First-principles data

* cubic YPd$_3$S$_4$ in #223: r2SCAN, intrinsic part, bands filled at 300 K spin Hall conductivity in r2SCAN with the spin along its own flow 0 ħ/e S/cm, spin Hall conductivity in r2SCAN -29 ħ/e S/cm